{"compound": "ScNbCo2Bi2", "space_group": "R3m", "method": "PET-OMat-S (machine-learned potential)", "unit cell volume (hexagonal axes, Z = 3) [Å³]": 348.8}
{"compound": "ScIrPtSn", "space_group": "I4̄m2, #119", "method": "hybrid DFT (HSE06)", "unit cell volume [Å³]": 134.1, "number of atoms in the cell": 8, "volume per atom [Å³]": 16.76}
{"compound": "ZnCdSi₂As₄", "space_group": "I4̄, #82", "method": "DFT (r2SCAN)", "unit cell volume [Å³]": 363.3, "number of atoms in the cell": 16}
{"compound": "TiPdNiGa", "space_group": "F-43m", "method": "DFT (r2SCAN)", "unit-cell volume (Z = 4) [Å³]": 220.5}
{"compound": "Co₂Al₂Ge", "space_group": "P3̄m1, #164", "method": "SevenNet-0 (machine-learned potential)", "cell volume [Å³]": 67.25, "number of atoms in the cell": 5, "volume per atom [Å³]": 13.45}
{"compound": "Ti₄NbGa₃", "space_group": "I4/mmm, #139", "method": "MACE-MPA-0 (machine-learned potential)", "cell volume [Å³]": 259.5, "number of atoms in the cell": 16}
{"compound": "Ta₂RuAlN₂", "space_group": "P4/nmm, #129", "method": "PET-MAD-S 1.6 (machine-learned potential)", "volume of the unit cell [Å³]": 151.2, "number of formula units Z": 2, "volume per atom [Å³]": 12.60}
{"compound": "ZnCd2Hg3Te6", "space_group": "P3m1", "method": "r²SCAN+rVV10+SOC", "volume of the unit cell [Å³]": 400.8, "number of atoms in the cell": 12}
{"compound": "ScGaSe₂Te", "space_group": "Imm2, #44", "method": "WC", "conventional cell volume (10 atoms) [Å³]": 253.1}
{"compound": "PdCu₂Zn₆", "space_group": "P6̄2m, #189", "method": "DFT (r2SCAN)", "unit-cell volume (9 atoms) [Å³]": 121.1}
{"compound": "CaRhZn2Ga", "space_group": "Imm2", "method": "DFT (r2SCAN)", "cell volume (10 atoms) [Å³]": 179.0}
{"compound": "rock-salt VN", "space_group": "Fm-3m", "method": "optB86b-vdW", "conventional cell volume [Å³]": 68.80, "number of atoms in the cell": 8}
{"compound": "Ta2MoSe8", "space_group": "Cmmm", "method": "PET-OMAD-S (machine-learned potential)", "unit cell volume [Å³]": 619.9, "number of formula units Z": 2, "volume per atom [Å³]": 28.18}
{"compound": "AgAuO", "space_group": "Cmme, #67", "method": "PBE+D4", "conventional cell volume (12 atoms) [Å³]": 210.3}
{"compound": "Cr₃W", "space_group": "Fm3̄m, #225", "method": "DFT (PBEsol)", "unit-cell volume (16 atoms) [Å³]": 197.7}
{"compound": "ThCd₂", "space_group": "P6/mmm, #191", "method": "DFT (r2SCAN)", "volume of the unit cell [Å³]": 76.23, "number of atoms in the cell": 3}
{"compound": "Sb", "space_group": "Pm-3m", "method": "DFT (r2SCAN)", "remark": "doubtful: the k-mesh, or the interpolation on it, may be too coarse", "volume of the unit cell [Å³]": 29.62, "number of atoms in the cell": 1, "volume per atom [Å³]": 29.62}
{"compound": "RbAgCuBr4", "space_group": "P42/mmc", "method": "DFT (PBEsol)", "volume of the unit cell [Å³]": 479.9, "number of atoms in the cell": 14}
{"compound": "BaGe(AsO₄)₂", "space_group": "C2/m, #12", "method": "DFT (r2SCAN)", "conventional cell volume (24 atoms) [Å³]": 336.0, "volume per atom [Å³]": 14.00}
{"compound": "VNi₃", "space_group": "P6₃/mmc, #194", "method": "DFT (PBEsol)", "unit-cell volume [Å³]": 86.19, "number of atoms in the cell": 8, "volume per atom [Å³]": 10.77}
{"compound": "YOsGe3", "space_group": "I4mm", "method": "optB88-vdW+U", "cell volume V (Z = 2) [Å³]": 198.4, "volume per atom [Å³]": 19.84}
{"compound": "SrAg2PbS4", "space_group": "I-42m", "method": "DFT (LDA)", "unit cell volume [Å³]": 351.7, "number of atoms in the cell": 16}
{"compound": "In5N2PSb2", "space_group": "Imm2", "method": "DFT (PBEsol)", "cell volume V (Z = 2) [Å³]": 466.0}
{"compound": "Sr₂Fe₄GeAs₃", "space_group": "Pmn2₁, #31", "method": "DFT (r2SCAN)", "cell volume [Å³]": 398.0, "number of formula units Z": 2, "volume per atom [Å³]": 19.90}